Calculated properties

compound  space group  functional  remark  result
C4H6N7NaO2  P21/c  r2SCAN+rVV10  -  stiffness coefficient c46 -0.3 GPa
C8H8N8S2Zn  P-1  r2SCAN+rVV10  -  V_zz(Zn) -2.53 ×10²¹ V/m²; asymmetry parameter of the electric field gradient at Zn 0.59; Zn NQCC (absolute value) 7.46 MHz; highest Zn NQR frequency 2.11 MHz
amorphous silicon-arsenic-tellurium (23 at.% Si, 26 at.% As and 51 at.% Te)  -  r2SCAN+rVV10  a learned potential made the glass; this method failed its lab check; its conductivities tend to be low  thermal conductivity at 600 K from Allen-Feldman theory 0.120 W/mK
Ag6AuIn2  C2/m  r2SCAN  -  mean Ag Bader volume 17.9 Å^3; mean Au Bader volume 21.4 Å^3; mean In Bader volume 17.8 Å^3